| compound | symmetry | case | method | result |
|---|---|---|---|---|
| CoVSrP2 | I-4m2 | - | r2SCAN | first-neighbor distance r(Co–P) 2.31 Å; first-neighbor distance r(V–P) 2.31 Å; first-neighbor distance r(Sr–P) 3.23 Å |
| Cs4BeSb2 | R-3m | - | BEEF-vdW | lowest ω_opt(Γ) (< 0 if imaginary) 24.08 cm-1 |
| GdB3F12 | P63/m | - | r2SCAN | formation enthalpy -3.40 eV atom⁻¹ |
| tungsten pentachloride | C2/m | - | r2SCAN+U+rVV10 | magnitude of ms(W) with SOC 0.59 μB; net μ_spin (SOC) 0.96 μB per formula unit |
| MgSr2N2 | P21/m | - | r2SCAN+rVV10 | mass density 3.96 g/cm³; signed distance to the hull of all other phases (positive above) 41 meV/atom; cohesion energy 3.85 eV atom⁻¹ |
| Al3Y2Si2 | C2/m | - | derived from the RPA on the volume (on r2SCAN's orbitals) | RPA mass density 3.899 g/cm³ |
| Sc6TeO12 | R-3 | interstitial H | DD-RSH-CAM | E(-1/+1) - E_VBM 4.77 eV; E_CBM - E(-1/+1) 1.91 eV |
| CuY6Te5 | C2/m | - | r2SCAN+rVV10 | EFG Vzz (Cu) 1.06 ×10²¹ V/m²; electric field gradient asymmetry η at the copper nucleus 0.75; Cu quadrupolar coupling magnitude 5.65 MHz; highest ν_NQR(Cu) 3.08 MHz |
| Ca5SrO6 | C2/m | -0.5% biaxial strain in the (001) plane | SevenNet-0 (machine-learned potential) | cell volume per atom 14.6 Å³/atom |
| AuFe4Hf | F-43m | - | r2SCAN | reflectivity for light of wavelength 450 nm 52 %; reflectivity for light of wavelength 550 nm 60 %; reflectivity for light of wavelength 633 nm 61 %; reflectivity for light of wavelength 650 nm 61 % |
| InPtDy | P-62m | - | r2SCAN | PDOS(EF) of dysprosium 5d orbitals per eV per atom of Dy 1.03; PDOS(EF) of platinum 5d orbitals per eV per atom of Pt 0.25; PDOS(EF) of indium 5s orbitals per eV per atom of In 0.028; PDOS(EF) of indium 5p orbitals per eV per atom of In 0.85 |
| Al2GaN3 | Cmc21 | neutral N vacancy | r2SCAN | net moment change per monovacancy (ΔM_vac) 1 μB |